Simulation summary

Q: What does r²SCAN give for Cu$_{3}$VTe$_{3}$Se [#160]?
A: The conventional cell volume (hexagonal axes) is 594.0 Å³ and the number of formula units Z is 3.

Task: estimate the GGA-PBEsol result for Ti [Im-3m].
Answer: conventional cell volume 32.89 Å³ and number of atoms in the cell 2

Q: What does GGA-PBE give for LuYRh$_{2}$ [#225]?
A: The conventional cell volume is 313.8 Å³ and the number of formula units Z is 4.

Task: estimate the TM result for HfRu$_{2}$Cu [#123].
Answer: conventional cell volume (Z = 1) 57.84 Å³

Q: What does GGA-PBEsol give for Mg3ZnSi4N8 [P1]?
A: The conventional cell volume (16 atoms) is 169.0 Å³.

Q: What does r2SCAN+rVV10 give for Sr$_{2}$SnBi$_{2}$ [#127]?
A: The conventional cell volume is 341.9 Å³ and the number of atoms in the cell is 10.

Q: What does HSE give for CdZn$_{3}$S$_{4}$ [#8]?
A: The conventional cell volume is 340.6 Å³, the number of atoms in the cell is 16 and the volume per atom is 21.29 Å³.

Task: estimate the MS-B86bl result for ZrMnRh$_{2}$ [#123].
Answer: conventional cell volume (Z = 1) 62.97 Å³ and volume per atom 15.74 Å³

Q: What does r²SCAN give for ZrTaC2 [R-3m]?
A: The conventional cell volume (hexagonal axes, 12 atoms) is 143.8 Å³ and the volume per atom is 11.98 Å³.

Q: What does HSE give for B$_{4}$NP$_{2}$As [#25]?
A: The conventional cell volume is 84.16 Å³ and the number of atoms in the cell is 8.

Q: What does GGA-PBEsol give for NbRu$_{2}$Al [#123]?
A: The conventional cell volume is 57.30 Å³ and the number of atoms in the cell is 4.

Q: What does MACE-MPA-0 (machine-learned potential) give for Cs$_{2}$VOF$_{5}$ [#107]?
A: The conventional cell volume is 412.9 Å³ and the number of formula units Z is 2.

Q: What does r²SCAN give for LiScNpS4 [Imma]?
A: The conventional cell volume (Z = 4) is 652.4 Å³ and the volume per atom is 23.30 Å³.

Q: What does r²SCAN give for InBiO$_{4}$ [#63]?
A: The conventional cell volume is 365.8 Å³ and the number of atoms in the cell is 24.

Q: What does BLYP give for MgInSnBi [#99]?
A: The conventional cell volume is 123.9 Å³, the number of atoms in the cell is 4 and the volume per atom is 30.98 Å³.

Q: What does r²SCAN give for hexagonal close-packed Lu?
A: The conventional cell volume is 57.96 Å³, the number of atoms in the cell is 2 and the volume per atom is 28.98 Å³.